* HfGeO4 (space group I4_1/a, tetragonal): r2SCAN thermal pressure coefficient along the a axis at room temperature 3.1 MPa/K, thermal pressure coefficient along the b axis at room temperature 3.1 MPa/K, c-axis thermal pressure coefficient at room temperature 3.4 MPa/K
* Ru3IrO8 (space group Immm, orthorhombic): r2SCAN thermal pressure coefficient along the a axis at room temperature 2.9 MPa/K, thermal pressure coefficient along the b axis at room temperature 3.5 MPa/K, c-axis thermal pressure coefficient at room temperature 3.7 MPa/K
* rutile-type RuO2: r2SCAN thermal pressure coefficient along the a axis at room temperature 3.8 MPa/K, thermal pressure coefficient along the b axis at room temperature 3.8 MPa/K, c-axis thermal pressure coefficient at room temperature 2.0 MPa/K
* Pd3S (space group Cmcm, orthorhombic): r2SCAN thermal pressure coefficient along the a axis at room temperature 6.4 MPa/K, thermal pressure coefficient along the b axis at room temperature 5.3 MPa/K, c-axis thermal pressure coefficient at room temperature 3.3 MPa/K
* orthorhombic ZnSiN2 (space group Pna2_1, orthorhombic): r2SCAN thermal pressure coefficient along the a axis at room temperature 2.5 MPa/K, thermal pressure coefficient along the b axis at room temperature 3.0 MPa/K, c-axis thermal pressure coefficient at room temperature 2.5 MPa/K